Q: What does hybrid DFT (HSE06) give for Cs<sub>4</sub>Mg<sub>3</sub>F<sub>10</sub> [Cmce, no. 64]?
A: The computed minimum direct band gap is 8.57 eV and the computed electronic band gap E<sub>g</sub> with SOC included is 8.53 eV.

Task: estimate the a learned potential, on a structure that the potential relaxed and DFT didn't result for W<sub>2</sub>Ir<sub>3</sub>B<sub>5</sub> [Amm2, no. 38].
Answer: volume after relaxation with a machine-learning interatomic potential instead of DFT 10.71 Å³ per atom, ΔE<sub>f</sub> with both energy and relaxation from an ML potential instead of DFT -0.134 eV/atom and MLIP energy above competing phases (MLIP-relaxed structure, no DFT relaxation) 197 meV atom⁻¹

Task: estimate the r2SCAN+rVV10 result for the RbErS<sub>2</sub>(0001) [R-3m]/MgI<sub>2</sub>(0001) [P-3m1] interface.
Answer: separation work 0.150 J/m², shortest interatomic distance across the interface 3.88 Å and interface dipole Δ -0.463 eV

Q: What does DFT (r2SCAN) give for Sc<sub>2</sub>AuS [Cmcm, no. 63]?
A: The average Sc Bader charge is 1.66 e, the average Au Bader charge is -1.72 e and the average S Bader charge is -1.60 e.